DFT results

HSE06 run on Ca2Mg2Se3S (space group Amm2) finished: unit cell volume = 397.9 Å³, number of formula units Z = 2, volume per atom = 24.87 Å³
PET-OMAD-S (machine-learned potential) run on Hf-Au-In compound HfAuIn (space group No. 63) finished: unit cell volume (Z = 4) = 252.9 Å³, volume per atom = 21.08 Å³
PBEsol run on CaRb₂Se₂O₈ (space group No. 166) finished: unit cell volume (hexagonal axes) = 605.3 Å³, number of formula units Z = 3, volume per atom = 15.52 Å³
RPBE run on Ba2NiWO6 (space group Fm-3m) finished: unit cell volume = 555.6 Å³, number of atoms in the cell = 40
HSE06 run on Mg-Mn-Pd compound MgMnPd₂ (space group No. 166) finished: unit cell volume (hexagonal axes) = 188.6 Å³, number of formula units Z = 3
r2SCAN run on Er5HgTl3 (space group P63/mcm) finished: unit cell volume = 479.3 Å³, number of formula units Z = 2, volume per atom = 26.63 Å³
r²SCAN+rVV10 run on BaNaHI (space group No. 129) finished: unit cell volume (Z = 2) = 288.7 Å³
r2SCAN run on calcium palladium antimonide Ca₂Pd₆Sb (space group No. 12) finished: unit cell volume (18 atoms) = 343.1 Å³